When PdPtAu2 [P-6m2] is calculated with r2SCAN, the volume of the conventional unit cell (Z = 1) is 65.19 Å³.

When AlNbO4 [#63] is calculated with PBE, the unit cell volume is 292.6 Å³ and the number of formula units Z is 4.